DFT results

When rhombohedral KNbO3 in R3m is calculated with MACE-MPA-0+D3(BJ) (machine-learned potential), the unit cell volume (hexagonal axes, 15 atoms) is 200.4 Å³ and the volume per atom is 13.36 Å³.
We ran r²SCAN on CuHg2AlTe4 in Pmn2_1, no. 31 and found that its unit cell volume (16 atoms) is 499.0 Å³ and its volume per atom is 31.19 Å³.
When WRu in P4/nmm is calculated with DFT-LDA, the unit cell volume is 115.0 Å³, the number of formula units Z is 4 and the volume per atom is 14.37 Å³.
When Sr4PdBi8 in Pmm2 is calculated with r²SCAN+rVV10, the cell volume V is 415.2 Å³, the number of formula units Z is 1 and the volume per atom is 31.94 Å³.
We ran r²SCAN+rVV10 on NaSnBr3 (sodium tin bromide) in P6_3, no. 173 and found that its unit cell volume is 316.5 Å³, its number of formula units Z is 2 and its volume per atom is 31.65 Å³.
When Sc2ZrN3 in Immm, no. 71 is calculated with SevenNet-l3i5 (machine-learned potential), the unit-cell volume (12 atoms) is 141.3 Å³.
When ZnSiO3 (zinc metasilicate) in Ibam, no. 72 is calculated with GGA-PBEsol, the unit cell volume (Z = 8) is 560.2 Å³.
We ran GGA-PBEsol on NiAl3 (nickel trialuminide) in C2/m, no. 12 and found that its unit cell volume is 111.4 Å³ and its number of formula units Z is 2.
We ran r²SCAN on YHf3N4 in P6_3/mmc, no. 194 and found that its cell volume V is 195.5 Å³ and its number of atoms in the cell is 16.
We ran GGA-PBE on TiNbMn4 in P-3m1, no. 164 and found that its unit cell volume is 155.2 Å³, its number of atoms in the cell is 12 and its volume per atom is 12.93 Å³.
We ran rigid-ion Morse (force field) on GeSnSi2O8 in Immm and found that its unit cell volume is 227.5 Å³, its number of atoms in the cell is 24 and its volume per atom is 9.480 Å³.
When WPt2Ni in P4/mmm is calculated with GGA-PBEsol, the volume of the unit cell (4 atoms) is 56.13 Å³ and the volume per atom is 14.03 Å³.
We ran r²SCAN on AgMg2GaS4 in Pmn2_1, no. 31 and found that its cell volume V is 353.8 Å³ and its number of atoms in the cell is 16.
When Zn4SeS3 in P-43m, no. 215 is calculated with GGA-PBEsol, the unit cell volume is 160.0 Å³ and the number of atoms in the cell is 8.
When MgNi3 in Pm-3m, no. 221 is calculated with r²SCAN+rVV10, the unit cell volume is 46.48 Å³ and the number of formula units Z is 1.
When In2PbBr2I2 in C2/m, no. 12 is calculated with r²SCAN, the cell volume V is 547.0 Å³, the number of formula units Z is 2 and the volume per atom is 39.07 Å³.